DFT results

1. Ba2LuInS5 (space group Cmc21): r2SCAN+rVV10 unit-cell volume (36 atoms) 939.6 Å³, volume per atom 26.10 Å³
2. monoclinic ordered ZnS0.25Se0.5Te0.25 (space group Cm): Stillinger-Weber (force field) cell volume (16 atoms) 376.6 Å³, volume per atom 23.54 Å³
3. monoclinic Zr4GeSb7 (space group Pm): r²SCAN unit-cell volume (12 atoms) 282.1 Å³
4. orthorhombic ordered RbTa0.5Nb0.5O3 (space group Pmm2): CHGNet 0.3.0 (machine-learned potential) cell volume 140.2 Å³, number of atoms in the cell 10
5. trigonal Cu2SnBi (space group P3m1): r²SCAN volume of the conventional unit cell 320.3 Å³, number of atoms in the cell 16, volume per atom 20.02 Å³
6. rhombohedral KZr2Te4 (space group R-3m): optB86b-vdW cell volume V (hexagonal axes) 637.1 Å³, number of atoms in the cell 21
7. triclinic Na5Cu2Ni3O10 (space group P-1): r2SCAN+U unit-cell volume (Z = 1) 197.8 Å³
8. rhombohedral CsSnBr3 (space group R-3c): r2SCAN+D3(BJ)-ATM conventional cell volume (hexagonal axes) 1160 Å³, number of atoms in the cell 30
9. monoclinic TaNiSi3 (space group P2/m): r²SCAN unit cell volume 141.5 Å³, number of formula units Z 2
10. rhombohedral OsAs6O12 (space group R-3): r2SCAN+D3(BJ) cell volume V (hexagonal axes) 806.7 Å³, number of formula units Z 3, volume per atom 14.15 Å³
11. tetragonal Mg8Cu2AlZn (space group P422): LDA unit cell volume 222.4 Å³, number of formula units Z 1
12. MoCd6 (space group Fm-3m): SCAN+rVV10 volume of the conventional unit cell 586.4 Å³, number of atoms in the cell 28
13. tetragonal BaCeCo2O6 (space group P4/mmm): SevenNet-l3i5 (machine-learned potential) unit-cell volume (10 atoms) 117.8 Å³
14. monoclinic Co3Pt6CuNi2 (space group C2/m): MACE-MPA-0 (machine-learned potential) volume of the unit cell 330.2 Å³, number of formula units Z 2, volume per atom 13.76 Å³
15. tetragonal Ga2GeSe (space group P-4m2): HSE06 unit-cell volume 96.24 Å³, number of formula units Z 1
16. tetragonal HfGeS (space group P4/nmm): r2SCAN+rVV10 unit-cell volume 103.2 Å³, number of atoms in the cell 6
17. rhombohedral Sc2O3 (space group R-3c): GGA-PBEsol volume of the unit cell (hexagonal axes) 347.2 Å³, number of atoms in the cell 30
18. rock-salt CoO: PET-OMat-S (machine-learned potential) (remark: not the ground state) volume of the conventional unit cell (8 atoms) 78.93 Å³
19. monoclinic Sr2MgAg2 (space group C2/c): r²SCAN unit cell volume (20 atoms) 588.6 Å³
20. triclinic Ba2La2Bi3 (space group P1): r2SCAN+rVV10 cell volume (Z = 4) 1063 Å³, volume per atom 37.98 Å³
21. rhombohedral Zr4SO3H4Br4 (space group R3m): HSE06+D3 cell volume V (hexagonal axes, Z = 3) 790.2 Å³
22. rhombohedral GdHg3Cd12PS15 (space group R3m): r2SCAN+rVV10 volume of the conventional unit cell (hexagonal axes, 96 atoms) 2446 Å³
23. tetragonal LaAl12 (space group I4/mmm): r²SCAN conventional cell volume (26 atoms) 459.7 Å³
24. cristobalite-type AlPO4 (space group I-4): GGA-PBE volume of the conventional unit cell (Z = 2) 193.6 Å³
25. tetragonal Sb2GaAs3 (space group I-4m2): GGA-PBE unit cell volume (Z = 2) 356.4 Å³
26. NaCl-type CaTe: PET-MAD-S 1.6 (machine-learned potential) unit-cell volume (Z = 4) 260.4 Å³
27. orthorhombic MgNiSc3N4 (space group Cmcm): r²SCAN volume of the unit cell (36 atoms) 414.4 Å³
28. orthorhombic CdMgF4 (space group Cmmm): GGA-PBEsol unit cell volume 157.3 Å³, number of formula units Z 2
29. ScRuZn2 (space group Fm-3m): r²SCAN volume of the unit cell (16 atoms) 241.8 Å³, volume per atom 15.11 Å³
30. tetragonal LiYbO2 (space group I4_1/amd): r²SCAN cell volume (16 atoms) 191.7 Å³
31. BaAs2O6 (space group I4122): r²SCAN unit-cell volume 482.8 Å³, number of formula units Z 4, volume per atom 13.41 Å³
32. monoclinic TaNb2CO2 (space group Cm): AM05 volume of the conventional unit cell 132.6 Å³, number of formula units Z 2